Calculated properties

With r2SCAN, we obtain for Ca5Ta4O15 in P-3c1 a depth of the electron polaron state below the conduction band minimum of 1.33 eV, an electron self-trapping energy of 0.47 eV and an E_CBM − E_level for an electron self-trapped on tantalum of 1.33 eV.
Calculations on TiSnO4 in P21212 with r2SCAN yield a depth of the electron polaron state below the conduction band minimum of 0.93 eV, an electron self-trapping energy of 0.30 eV and an electron self-trapping energy at a metal or metalloid site of 0.30 eV.
With r2SCAN, we obtain for HfGe2O6 in C2/c a depth of the electron polaron state below the conduction band minimum of 2.49 eV, an electron self-trapping energy of 0.24 eV and an electron self-trapping energy at a metal or metalloid site of 0.24 eV.
Calculations on Bi14WO24 in P1 with r2SCAN yield a depth of the electron polaron state below the conduction band minimum of 1.37 eV, an electron self-trapping energy of 0.14 eV and an E_CBM − E_level for an electron self-trapped on bismuth of 1.37 eV.
With r2SCAN+rVV10, we obtain for UO2(C3H12N2)(SO4)2·H2O in P2/c a depth of the electron polaron state below the conduction band minimum of 1.67 eV and an electron self-trapping energy of 0.84 eV.